With GLLB-SC, we obtain for orthorhombic zinc tin nitride (Pna21) a theoretical Eg,dir − Eg (GLLB-SC) of 0.00 eV.